Calculated properties

When the sodium lithium cadmium oxide NaLiCdO2 (space group P3m1, no. 156) (-1.5% biaxial strain in the (11-20) plane) is calculated with r2SCANh, the calculated direct gap Eg,dir is 2.283 eV.
When NaAg2ScBr6 (space group R3) is calculated with r2SCAN+rVV10, the unsigned quadrupole coupling constant (QCC) of Sc is 0.227 MHz and the highest ν_NQR(Sc) is 0.049 MHz.
We ran r2SCAN on a neutral Pd monovacancy (8-fold site) in palladium indium antimonide Pd7InSb2 (space group I4/mmm, no. 139) (30-atom cell) and found that its DOS near EF (about ±0.4 eV) is 0.356 states/eV per atom.
We ran r2SCAN on the calcium yttrium gallium oxide CaY2GaO (space group P4/mmm, no. 123) and found that its principal component of the electric field gradient at the gallium site is -0.01 ×10²¹ V/m², its principal component of the electric field gradient at the oxygen site is -0.46 ×10²¹ V/m², its oxygen electric field gradient (EFG) asymmetry parameter is 0.00, its unsigned quadrupole coupling constant (QCC) of O is 0.286 MHz and its highest ν_NQR(O) is 0.086 MHz.